At the DFT-LDA level, TaMn (space group Cmmm) shows a magnetic moment of 0.00 μB per formula unit.
According to r²SCAN, PtBaO3 (space group Pbca) has a magnetic moment of 0.00 μB per formula unit.
At the LAK level, Zn2SrP2 (space group P-3m1) shows a magnetic moment of 0.00 μB per formula unit.
At the vdW-DF-cx level, Ti2PdFe (space group P4/mmm) shows a magnetic moment of 0.34 μB per formula unit.